{"compound": "VTaAg6Se8", "space_group": "P-4m2, tetragonal", "method": "r²SCAN+rVV10 shifted to the HSE06 gap", "calculated onset above band gap [eV]": 0.28, "onset of direct absorption at 10 per μm [eV]": 2.39, "direct absorption at 589 nm [per μm]": 2.8, "efficiency of an ideal solar cell 0.5 μm thick by direct absorption [%]": 19.8}
{"compound": "Zn2LiRbO3", "space_group": "P42/mnm, tetragonal", "method": "HSE06", "calculated band gap [eV]": 3.65}
{"compound": "GaRh5Ca2P2", "space_group": "P4/mbm, tetragonal", "method": "r²SCAN", "interband ε2 (3 eV)": 9.8, "interband ε2 (5 eV)": 7.3}
{"compound": "Cs2SiP2", "space_group": "Ibam", "method": "r²SCAN+SOC", "undoped conductivity over relaxation time (900 K) [×10¹⁸ per Ω m s]": 0.00049}
{"compound": "BeTaB", "space_group": "I41md, tetragonal", "method": "r²SCAN", "shear strain at the peak stress [%]": 25, "ideal shear strength of the (001) planes along a [GPa]": 47.0}
{"compound": "HfZrTiNi3PdAs4", "space_group": "Pm", "method": "r²SCAN", "plasma frequency [eV]": 1.04, "rms Fermi velocity [×10⁵ m/s]": 1.97, "resistivity times mean free path [×10⁻¹⁶ Ω m²]": 98.5, "lowest plasma frequency [eV]": 0.80, "highest plasma frequency [eV]": 1.16, "resistivity times mean free path along best axis [×10⁻¹⁶ Ω m²]": 82.3}
{"compound": "Al11RuMg", "space_group": "C2/m, monoclinic", "method": "r²SCAN", "absorption of a small sphere in water (400 to 700 nm) [μm²/μm³]": 7.7, "absorption of a small sphere in water (700 to 1350 nm) [μm²/μm³]": 2.4}
{"compound": "Mn2NaRb3Br9", "space_group": "P-3m1, trigonal", "method": "HSE06", "calculated band gap [eV]": 0.00}